Calculated properties

Task: estimate the GGA-PBEsol result for PbSc2GeO6 (R3, #146).
Answer: volume of the unit cell (hexagonal axes) 365.8 Å³ and number of atoms in the cell 30